Calculated properties

Compound	Symmetry	Functional	Magnetic moment [μB per formula unit]
PtCo5Al6	Cmmm	DFT (PBEsol)	1.43